compound, space group, method, ⟨d⟩ from the Te site to its 3 NNs [Å]
V2Sn3Te10, C2/m, r²SCAN+D3(BJ), 2.868